According to r²SCAN, Zr4CN (Imma) has a field gradient Vzz (C) of -0.56 ×10²¹ V/m², a field gradient's asymmetry (C) of 0.05, a field gradient Vzz (N) of -0.64 ×10²¹ V/m², a field gradient's asymmetry (N) of 0.04, a quadrupole coupling size (N) of 0.317 MHz and a highest NQR line (N) of 0.241 MHz.

According to r²SCAN, monoclinic strontium iron nitride Sr₈Fe₃N₈ (C2/m, #12) has a resistivity times mean free path along worst axis of 205 ×10⁻¹⁶ Ω m².

At the r²SCAN level, tetragonal intermetallic WPd₆Ga (P4/mmm, #123) shows a volume of 15 Å³/atom.

According to r²SCAN+SOC, monoclinic Mg₂CrSbO₆ (P2₁/m, #11) has an orbital moments (spins along b, Cr) of -0.029 μB.

According to r²SCAN, orthorhombic yttrium gold germanide Y₄Au₃Ge (Pmm2, #25) has an elastic constant (C11) of 116 GPa, an elastic constant (C12) of 80.9 GPa, an elastic constant (C13) of 51.3 GPa, an elastic constant (C22) of 126 GPa, an elastic constant (C23) of 74.8 GPa and an elastic constant (C33) of 143 GPa.

At the EAM (force field) level, Ti7CoCu8 (Pmm2) (+3% uniaxial strain along [001]) shows a volume of 14 Å³/atom.

According to PBEsol+D3(BJ), Sn7Ge4Si (P3m1) (+0.8% biaxial strain in the (0001) plane) has a density of states within about 0.4 eV of the Fermi level of 0.129 states/eV per atom.

At the Boltzmann equation in the hybrid HSE06 level, rhombohedral MgSn(BO₃)₂ (R3̄, #148) shows a share of the lattice thermal conductivity that is tunnelling between modes at 300 K by the Boltzmann equation in HSE06 of 1.81 %, a ratio of the best direction's lattice thermal conductivity to the worst's at 300 K by the Boltzmann equation in HSE06 of 1.49, a lattice thermal conductivity in HSE06 at 300 K in the worst direction of 10.72 W/(m K), a mean width of the phonons, as a share of their frequency, at 300 K by the Boltzmann equation in HSE06 of 0.86 % and a mean lattice thermal conductivity at 300 K by the Boltzmann equation in HSE06 of 14.20 W/(m K).

According to r²SCAN, tetragonal intermetallic YHf₃Pd₁₂ (P4/mmm, #123) has a resistivity times mean free path along worst axis of 61.4 ×10⁻¹⁶ Ω m².

At the r²SCAN+D3(BJ) level, monoclinic P₂S (P2₁/m, #11) shows a hole mass (harmonic mean over directions) of 0.241 m_e.

According to HSE06+SOC, n-type conduction in tetragonal AgIn₂AsTe₂ (I4̄m2, #119) has a Seebeck coefficient at 300 K (doping 1e+18 per cm³) of -131 μV/K and a Seebeck coefficient at 300 K (doping 1e+19 per cm³) of -45 μV/K.

At the r²SCAN level, La3Ni2Cu4 (C2/m) shows an interband ε2 (0.5 eV) of 46, an interband ε2 (0.75 eV) of 45, an interband ε2 (1 eV) of 37, an interband ε2 (1.25 eV) of 28, an interband ε2 (1.5 eV) of 24 and an interband ε2 (2 eV) of 17.

According to r²SCAN+SOC, hole transport in orthorhombic Y₂Si(PO₄)₂(P₂O₇) (P2₁2₁2, #18) has a Seebeck coefficient at 300 K (doping 1e+18 per cm³) of 672 μV/K, a Seebeck coefficient at 300 K (doping 1e+19 per cm³) of 474 μV/K, a Seebeck coefficient at 300 K (doping 1e+20 per cm³) of 276 μV/K and a Seebeck coefficient at 300 K (doping 1e+21 per cm³) of 93 μV/K.

At the r²SCAN+rVV10 level, trigonal barium calcium telluride Ba₂CaTe₃ (P3̄m1, #164) (at 600 K) shows a lattice thermal conductivity (a) of 1.8 W/(m K), a lattice thermal conductivity (b) of 1.8 W/(m K) and a lattice thermal conductivity (c) of 2.0 W/(m K).

According to r²SCAN, tetragonal neptunium rhodium germanide NpRh₂Ge₂ (I4/mmm, #139) has a mean Bader charge (Np) of 1.53 e, a mean Bader charge (Rh) of -0.63 e and a mean Bader charge (Ge) of -0.14 e.

According to AM05, Pb4SbBiO (I4mm) has a volume of 28 Å³/atom.